We ran PBEsol on CoNi2Pb (P4/mmm) and found that its V/N is 13.1 Å^3/atom.
We ran r2SCAN+rVV10 on RbGeCl2F (P21/m) and found that its V/N is 29.1 Å^3/atom.